1. Bi2O3 in P-3m1: HSE C44 41.61 GPa, νH 0.400, aggregate compressional wave velocity VP 4.067 km/s, transverse sound velocity vt of the polycrystalline aggregate 1.660 km/s, θD^el 225.8 K; vs experimental value: Bi2O3 (α, P21/c): Debye temperature 316 K
2. SnCuMg2 in #123: PET-MAD-S 1.6 (machine-learned potential) C44 23.30 GPa, νH 0.331, aggregate compressional wave velocity VP 4.116 km/s, transverse sound velocity vt of the polycrystalline aggregate 2.067 km/s, θD^el 258.5 K
3. In2AlP2As in I-4m2: PET-OMAD-S (machine-learned potential) C44 40.00 GPa, νH 0.299, Vickers hardness (empirical model) 4.629 GPa, aggregate compressional wave velocity VP 4.905 km/s, transverse sound velocity vt of the polycrystalline aggregate 2.624 km/s, θD^el 300.6 K
4. ordered NaIn0.5Ga0.5S2 in #121: PET-MAD-S 1.6 (machine-learned potential) C44 4.67 GPa, νH 0.396
5. ordered W0.5Mo0.5Al5 in #149: EAM (force field) C44 14.43 GPa, νH 0.364, aggregate compressional wave velocity VP 4.642 km/s, transverse sound velocity vt of the polycrystalline aggregate 2.144 km/s, θD^el 279.8 K
6. MgSc2O4 in #160: MACE-MPA-0 (machine-learned potential) C44 60.50 GPa, νH 0.323, aggregate compressional wave velocity VP 7.742 km/s, transverse sound velocity vt of the polycrystalline aggregate 3.959 km/s, θD^el 569.6 K
7. Ca2HgNBi in #123: PET-OMAD-S (machine-learned potential) C44 38.39 GPa, νH 0.302, aggregate compressional wave velocity VP 3.551 km/s, transverse sound velocity vt of the polycrystalline aggregate 1.892 km/s, θD^el 226.0 K
8. Ga4HgAs4S in #160: PET-OMAD-S (machine-learned potential) C44 28.74 GPa, νH 0.277, aggregate compressional wave velocity VP 4.258 km/s, transverse sound velocity vt of the polycrystalline aggregate 2.365 km/s, θD^el 275.1 K
9. AgRuZrMg in #99: PET-OMat-S (machine-learned potential) C44 46.35 GPa, νH 0.337, aggregate compressional wave velocity VP 4.253 km/s, transverse sound velocity vt of the polycrystalline aggregate 2.108 km/s, θD^el 267.2 K
10. BiNa3S4 in #217: GGA-PBEsol C44 6.21 GPa, νH 0.341, aggregate compressional wave velocity VP 3.103 km/s, transverse sound velocity vt of the polycrystalline aggregate 1.526 km/s, θD^el 179.8 K
11. CdGa4Sb4S in R3m: GGA-PBEsol C44 24.33 GPa, νH 0.271, aggregate compressional wave velocity VP 4.074 km/s, transverse sound velocity vt of the polycrystalline aggregate 2.284 km/s, θD^el 249.8 K
12. Mg3Zn4Se7 in R3m: PET-OMat-S (machine-learned potential) C44 16.92 GPa, νH 0.318, aggregate compressional wave velocity VP 4.299 km/s, transverse sound velocity vt of the polycrystalline aggregate 2.222 km/s, θD^el 253.2 K